Simulation summary

Al$_{4}$NiRu$_{2}$ (R-3m, No. 166)
functional: r2SCAN meta-GGA
ΔE$_{f}$: -0.57 eV/atom

WNbCN (Pm, No. 6)
functional: DFT (PBEsol)
ΔE$_{f}$: -0.69 eV/atom

PtZrMg (Pnma, No. 62)
functional: r2SCAN meta-GGA
mean atomic volume: 19.1 Å3/atom

GaNi$_{3}$Y$_{2}$Si$_{4}$ (P-4m2, No. 115)
functional: r2SCAN meta-GGA
Im ε$_{inter}$ at ħω = 0.5 eV: 42
Im ε$_{inter}$ at ħω = 0.75 eV: 28
Im ε$_{inter}$ at ħω = 1 eV: 18
Im ε$_{inter}$ at ħω = 1.25 eV: 18
Im ε$_{inter}$ at ħω = 1.5 eV: 14
Im ε$_{inter}$ at ħω = 2 eV: 17

In2Al6As7P (P3m1)
functional: rSCAN
direction-averaged hole mass m$_{h}$ (harmonic mean): 0.286 m_e

PuMn$_{2}$Ba$_{2}$N$_{6}$ (R-3m, No. 166)
functional: r2SCAN meta-GGA
per-atom electron population of the occupied Ba(5p) states: 5.9
normalized first moment of the occupied Ba 5p projected density of states about E$_{F}$: -12.97 eV
per-atom electron population of the occupied Mn(3d) states: 5.2
normalized first moment of the occupied Mn 3d projected density of states about E$_{F}$: -4.00 eV
per-atom electron population of the occupied Pu(6d) states: 1.8
normalized first moment of the occupied Pu 6d projected density of states about E$_{F}$: -3.92 eV

C$_{8}$H$_{14}$ClGaN$_{6}$S$_{2}$ (P-1, No. 2)
functional: r2SCAN+rVV10 with HSE06 band edges
p-type pinning energy E$_{pin}$(p) − E$_{VBM}$: 0.57 eV
n-type doping limit below the CBM: 0.38 eV

GaRhCoHf (F-43m, No. 216)
functional: r2SCAN meta-GGA
total DOS at the Fermi energy calculated with SOC: 0.28 per eV per atom

InGaSe2I2 (Cm), +0.75% biaxial strain in the (010) plane
functional: DFT-LDA
softest optical mode frequency at q = 0 (negative if unstable): 24.51 cm⁻¹

half-Heusler RhHfSb
functional: r2SCAN meta-GGA
shear elastic modulus: 70.9 GPa
E-modulus: 184 GPa
Poisson's coefficient ν: 0.30
density: 10.9 g cm⁻³
bulk modulus B: 155 GPa
universal elastic anisotropy index: 0.03

GdNaAs$_{2}$O$_{7}$ (C2, No. 5)
functional: r2SCAN meta-GGA
energy above the hull (EAH): 27 meV per atom
crystal binding energy relative to isolated atoms: 4.91 eV/atom
density: 4.52 g cm⁻³

Ti2Pt2Ag (P4/mbm)
functional: r2SCAN meta-GGA
Ti local moment: 0.17 Bohr magnetons

In2MoO6 (Pbcn)
functional: r2SCAN meta-GGA
ΔE$_{f}$: -1.93 eV/atom

AgPdF3 (P21/m)
functional: HSE06 hybrid DFT
calculated E$_{g}$^dir: 2.38 eV
calculated band-gap energy (incl. SOC): 2.21 eV

Al$_{11}$Cr$_{4}$ (P-1, No. 2), (100)-oriented surface, Al termination above Al and 2 Al and, on the other side, Al termination above 2 Al
functional: r2SCAN meta-GGA
averaged surface energy E$_{surf}$: 1.44 J/m^2
mean direction-averaged surface stress (tensile positive): 0.6 N/m

Ti$_{2}$SiO (R3m, No. 160)
functional: HSE12
remark: without LO-TO splitting
highest-frequency Γ mode without LO–TO splitting: 526 cm⁻¹

Mo$_{2}$CaO$_{7}$ (P2$_{1}$, No. 4)
functional: r2SCAN meta-GGA
remark: signs depend on the cell's orientation
linear EO (Pockels) coefficient r$_{61}$: 1.18 pm/V
linear EO (Pockels) coefficient r$_{43}$: -0.85 pm/V
linear EO (Pockels) coefficient r$_{12}$: 0.72 pm/V
linear EO (Pockels) coefficient r$_{63}$: 0.50 pm/V
linear EO (Pockels) coefficient r$_{22}$: 0.50 pm/V
linear EO (Pockels) coefficient r$_{41}$: -0.49 pm/V

TlV3O6(SeO3)2 (P63), at 300 K
functional: r2SCAN+rVV10
median heat-carrier speed in the least thermally conductive direction: 0.88 km/s

FeH$_{2}$C$_{8}$O$_{8}$F$_{12}$ (P-1, No. 2)
functional: r2SCAN+U+rVV10
separation of the two highest valence bands in the VBM spin channel: 0.04 eV
energy spacing ΔE between the α- and β-spin valence-band tops: 1.39 eV

U$_{3}$ScO$_{10}$ (P-1, No. 2)
functional: r2SCAN+U
Pugh ratio (K/G): 2.24
compressional wave velocity: 5.30 km/s
shear sound velocity: 2.81 km/s
average speed of sound: 3.14 km/s
Θ$_{D}$: 379 K
minimum lattice thermal conductivity κ$_{min}$: 1.0 W/m-K

PdLaSr$_{2}$ (P4/nmm, No. 129)
functional: r2SCAN meta-GGA
density: 4.15 g cm⁻³

LuYSi$_{2}$O$_{7}$ (C2, No. 5)
functional: AM05
calculated E$_{g}$ (direct): 4.887 eV

zirconium(IV) molybdate (C2/m, No. 12), O monovacancy, Wyck. 4i, x/a = 0.16, y/b = 0, z/c = 0.28
functional: HSE06 hybrid DFT
remark: further charges may be stable
(+/2+) level relative to the valence band maximum: 3.51 eV
(+/2+) level's depth below the conduction band minimum: 0.92 eV

melt-quenched amorphous As–Se–S (46 at.% As, 34 at.% Se and 20 at.% S)
functional: r2SCAN with HSE06's shift
remark: a learned potential made the glass
index of refraction at 1550 nm: 2.814